Calculated properties

We ran r2SCAN on Hf₂WO₄(PO₄)₂ (Pbcn) and found that its principal EFG component Vzz at the P site is 0.46 ×10²¹ V/m² and its phosphorus electric field gradient (EFG) asymmetry parameter is 0.78.

We ran r2SCAN on CrNi₈Ir₂ (C2/m) and found that its principal EFG component Vzz at the Cr site is -1.23 ×10²¹ V/m², its chromium electric field gradient (EFG) asymmetry parameter is 0.37, its modulus of the chromium nuclear quadrupole coupling e²Qq/h is 4.47 MHz and its position of the highest-frequency peak in the chromium NQR spectrum is 2.28 MHz.

We ran r2SCAN+rVV10 on Cs₂NaPbBr₅ (Cmc2₁) and found that its principal EFG component Vzz at the Na site is 0.93 ×10²¹ V/m², its sodium electric field gradient (EFG) asymmetry parameter is 0.68, its modulus of the sodium nuclear quadrupole coupling e²Qq/h is 2.34 MHz, its position of the highest-frequency peak in the sodium NQR spectrum is 1.26 MHz, its principal EFG component Vzz at the Pb site is 8.19 ×10²¹ V/m² and its lead electric field gradient (EFG) asymmetry parameter is 0.75.

When SrGa₂Se₄ (strontium selenogallate) (I422) is calculated with r2SCAN+rVV10, the principal EFG component Vzz at the Sr site is 1.57 ×10²¹ V/m², the strontium electric field gradient (EFG) asymmetry parameter is 0.00, the modulus of the strontium nuclear quadrupole coupling e²Qq/h is 11.6 MHz, the position of the highest-frequency peak in the strontium NQR spectrum is 1.93 MHz, the principal EFG component Vzz at the Ga site is 1.27 ×10²¹ V/m² and the gallium electric field gradient (EFG) asymmetry parameter is 0.92.

We ran r2SCAN on Ca5Zn4In (P4/mmm) and found that its principal EFG component Vzz at the In site is -7.44 ×10²¹ V/m², its indium electric field gradient (EFG) asymmetry parameter is 0.00, its modulus of the indium nuclear quadrupole coupling e²Qq/h is 139 MHz and its position of the highest-frequency peak in the indium NQR spectrum is 23.1 MHz.

When Sc₆SbP₂S₃ (C2/m) is calculated with r2SCAN, the principal EFG component Vzz at the Sb site is 2.76 ×10²¹ V/m², the antimony electric field gradient (EFG) asymmetry parameter is 0.32, the modulus of the antimony nuclear quadrupole coupling e²Qq/h is 36.3 MHz, the position of the highest-frequency peak in the antimony NQR spectrum is 10.7 MHz, the principal EFG component Vzz at the P site is 0.30 ×10²¹ V/m² and the phosphorus electric field gradient (EFG) asymmetry parameter is 0.24.

We ran r2SCAN+rVV10 on RbTlRhCl₆ (P312) and found that its principal EFG component Vzz at the Rb site is -1.98 ×10²¹ V/m², its rubidium electric field gradient (EFG) asymmetry parameter is 0.00, its modulus of the rubidium nuclear quadrupole coupling e²Qq/h is 6.40 MHz, its position of the highest-frequency peak in the rubidium NQR spectrum is 3.20 MHz, its principal EFG component Vzz at the Tl site is 11.3 ×10²¹ V/m² and its thallium electric field gradient (EFG) asymmetry parameter is 0.00.

When ScZrPd14 (P4/mmm) is calculated with r2SCAN, the principal EFG component Vzz at the Sc site is -0.39 ×10²¹ V/m², the scandium electric field gradient (EFG) asymmetry parameter is 0.00, the modulus of the scandium nuclear quadrupole coupling e²Qq/h is 2.05 MHz, the position of the highest-frequency peak in the scandium NQR spectrum is 0.440 MHz, the principal EFG component Vzz at the Zr site is -1.37 ×10²¹ V/m² and the zirconium electric field gradient (EFG) asymmetry parameter is 0.00.

We ran r2SCAN on Ca₂NiIr₄Ge₃ (P4̄m2) and found that its principal EFG component Vzz at the Ca site is -0.80 ×10²¹ V/m², its calcium electric field gradient (EFG) asymmetry parameter is 0.74, its modulus of the calcium nuclear quadrupole coupling e²Qq/h is 0.791 MHz, its position of the highest-frequency peak in the calcium NQR spectrum is 0.160 MHz, its principal EFG component Vzz at the Ni site is 1.27 ×10²¹ V/m² and its nickel electric field gradient (EFG) asymmetry parameter is 0.00.

When K2PbZn2Se4 (C2/m) is calculated with r2SCAN+rVV10, the principal EFG component Vzz at the K site is -0.25 ×10²¹ V/m², the potassium electric field gradient (EFG) asymmetry parameter is 0.24, the modulus of the potassium nuclear quadrupole coupling e²Qq/h is 0.364 MHz, the position of the highest-frequency peak in the potassium NQR spectrum is 0.184 MHz, the principal EFG component Vzz at the Pb site is 28.4 ×10²¹ V/m² and the lead electric field gradient (EFG) asymmetry parameter is 0.03.

We ran r2SCAN+U on CrMoF₅ (P2₁/c) and found that its principal EFG component Vzz at the Cr site is -5.26 ×10²¹ V/m², its chromium electric field gradient (EFG) asymmetry parameter is 0.21, its modulus of the chromium nuclear quadrupole coupling e²Qq/h is 19.1 MHz, its position of the highest-frequency peak in the chromium NQR spectrum is 9.60 MHz, its principal EFG component Vzz at the Mo site is -4.71 ×10²¹ V/m² and its molybdenum electric field gradient (EFG) asymmetry parameter is 0.35.

We ran r2SCAN+U+rVV10 on RbCuVCl₆ (C2) and found that its principal EFG component Vzz at the Rb site is -3.37 ×10²¹ V/m², its rubidium electric field gradient (EFG) asymmetry parameter is 0.12, its modulus of the rubidium nuclear quadrupole coupling e²Qq/h is 10.9 MHz, its position of the highest-frequency peak in the rubidium NQR spectrum is 5.46 MHz, its principal EFG component Vzz at the Cu site is -14.4 ×10²¹ V/m² and its copper electric field gradient (EFG) asymmetry parameter is 0.01.

When K₂Cu₂Te₅ (Cmcm) is calculated with r2SCAN+rVV10, the principal EFG component Vzz at the K site is 0.44 ×10²¹ V/m², the potassium electric field gradient (EFG) asymmetry parameter is 0.33, the modulus of the potassium nuclear quadrupole coupling e²Qq/h is 0.645 MHz, the position of the highest-frequency peak in the potassium NQR spectrum is 0.328 MHz, the principal EFG component Vzz at the Cu site is 4.85 ×10²¹ V/m² and the copper electric field gradient (EFG) asymmetry parameter is 0.41.

When Y₃Ni₇Rh₂ (R3̄m) is calculated with r2SCAN, the principal EFG component Vzz at the Rh site is -2.25 ×10²¹ V/m² and the rhodium electric field gradient (EFG) asymmetry parameter is 0.00.

We ran r2SCAN on BaSrGaAl (Amm2) and found that its principal EFG component Vzz at the Ba site is -3.40 ×10²¹ V/m², its barium electric field gradient (EFG) asymmetry parameter is 0.86, its modulus of the barium nuclear quadrupole coupling e²Qq/h is 19.4 MHz, its position of the highest-frequency peak in the barium NQR spectrum is 10.8 MHz, its principal EFG component Vzz at the Sr site is 2.31 ×10²¹ V/m² and its strontium electric field gradient (EFG) asymmetry parameter is 0.15.

When Y8Ge3BiTe4 (R-3m) is calculated with r2SCAN+rVV10, the principal EFG component Vzz at the Ge site is 1.07 ×10²¹ V/m², the germanium electric field gradient (EFG) asymmetry parameter is 0.00, the modulus of the germanium nuclear quadrupole coupling e²Qq/h is 5.09 MHz, the position of the highest-frequency peak in the germanium NQR spectrum is 0.848 MHz, the principal EFG component Vzz at the Bi site is 3.60 ×10²¹ V/m² and the bismuth electric field gradient (EFG) asymmetry parameter is 0.00.